ScRu2B3 in Cmcm; PBEsol; unit cell volume: 248.6 Å³; number of formula units Z: 4; volume per atom: 10.36 Å³
trigonal indium gallium aluminum phosphide (InGa₃Al₂P₆) in P3m1; PET-OMAD-S (machine-learned potential); unit cell volume: 253.0 Å³; number of formula units Z: 1